First-principles data

PET-OMAD-S (machine-learned potential) run on rutile-type F2Zn, +3% biaxial strain in the (001) plane finished: mean lattice thermal conductivity at 300 K = 5.703 W/(m K), lattice thermal conductivity across the c axis at 300 K = 4.679 W/(m K), lattice thermal conductivity along the c axis at 300 K = 7.752 W/(m K), mean lattice thermal conductivity at 300 K with a single isotope of each element = 5.750 W/(m K)